[HSE] cubic Na2WO3(TeO3) (P213): unit cell volume = 603.2 Å³, number of atoms in the cell = 40
[r²SCAN] monoclinic AuCuAl2Te4 (C2): unit cell volume = 458.1 Å³, number of formula units Z = 2
[GGA-PBEsol] trigonal Hf2Si3C5 (P3m1): unit cell volume = 124.3 Å³, number of formula units Z = 1
[OFR2] Bi2O2S (Fmmm): unit cell volume = 348.5 Å³, number of formula units Z = 4, volume per atom = 17.42 Å³
[r²SCAN] trigonal lanthanum lutetium oxide (P3m1): unit cell volume = 73.02 Å³, number of atoms in the cell = 5
[MACE-MPA-0 (machine-learned potential)] tetragonal RhCuAl4 (I422): unit cell volume (Z = 2) = 182.8 Å³
[PET-OMAD-S (machine-learned potential)] cubic Li3Mg (Fm-3m): unit cell volume (Z = 4) = 318.6 Å³
[MACE-MPA-0 (machine-learned potential)] rhombohedral Hf2CN (R-3m): unit cell volume (hexagonal axes, Z = 3) = 143.5 Å³, volume per atom = 11.96 Å³
[r²SCAN] orthorhombic La7Ru2Ag2 (Cmmm): unit cell volume (22 atoms) = 678.9 Å³, volume per atom = 30.86 Å³
[GGA-PBEsol] AgPb2As3 (Cc): unit cell volume (Z = 4) = 699.4 Å³
[MACE-MPA-0 (machine-learned potential)] KSbO2 (R-3m): unit cell volume (hexagonal axes) = 207.8 Å³, number of formula units Z = 3
[HSE] trigonal HfTi2Pt9 (P-3m1): unit cell volume = 183.7 Å³, number of formula units Z = 1, volume per atom = 15.31 Å³
[PET-OMAD-S (machine-learned potential)] orthorhombic TaNbAsBi (Imm2): unit cell volume (Z = 2) = 157.8 Å³
[r²SCAN] hexagonal tungsten dinitride (P6422): unit cell volume (9 atoms) = 186.7 Å³, volume per atom = 20.74 Å³
[LAK] double perovskite K2LiAlH6: unit cell volume = 470.5 Å³, number of atoms in the cell = 40
[r²SCAN] monoclinic SrCa5Pt3Li3 (Cm): unit cell volume = 683.1 Å³, number of formula units Z = 2, volume per atom = 28.46 Å³
[PET-OMat-S (machine-learned potential)] half-Heusler yttrium palladium bismuthide: unit cell volume = 305.4 Å³, number of atoms in the cell = 12, volume per atom = 25.45 Å³
[GGA-PBEsol] K5NaC6O18 (P1): unit cell volume = 456.9 Å³, number of atoms in the cell = 30
[r²SCAN] orthorhombic vanadium(V) oxide (Fdd2): unit cell volume (Z = 8) = 1116 Å³, volume per atom = 19.92 Å³
[r²SCAN] orthorhombic AgTlSSe (I212121): unit cell volume = 437.9 Å³, number of formula units Z = 4, volume per atom = 27.37 Å³
[r²SCAN] trigonal Ti3VAl2N2 (P3m1): unit cell volume (8 atoms) = 101.8 Å³
[r²SCAN] hexagonal lanthanum fluoride selenide (P63/mmc): unit cell volume = 127.2 Å³, number of formula units Z = 2, volume per atom = 21.20 Å³
[r2SCAN+rVV10] cubic Ca6Mg2O (Fm-3m): unit cell volume (Z = 4) = 1064 Å³
[HSE] hexagonal vanadium digermanide (P6222): unit cell volume (9 atoms) = 127.6 Å³
[PET-MAD-S 1.6 (machine-learned potential)] PtSi (P213): unit cell volume (8 atoms) = 119.5 Å³
[PET-OMat-S (machine-learned potential)] orthorhombic iron ditelluride: unit cell volume (Z = 2) = 127.6 Å³, volume per atom = 21.26 Å³
[PET-OMAD-S (machine-learned potential)] hexagonal tantalum phosphide (P-6m2): unit cell volume (2 atoms) = 30.91 Å³, volume per atom = 15.45 Å³
[r²SCAN] Ba3SnO5 (I4/mcm): unit cell volume (Z = 4) = 664.6 Å³
[GGA-PBE] cubic Sc4SeN3 (Pm-3m): unit cell volume = 110.9 Å³, number of formula units Z = 1, volume per atom = 13.86 Å³
[r²SCAN] tetragonal SmPt2Si2 (P4/nmm): unit cell volume (10 atoms) = 174.9 Å³
[r²SCAN] tetragonal Na2HgSiTe4 (I-42m): unit cell volume = 569.5 Å³, number of formula units Z = 2
[r²SCAN] tetragonal Rb2ZnSnTe4 (I-42m): unit cell volume = 576.0 Å³, number of formula units Z = 2, volume per atom = 36.00 Å³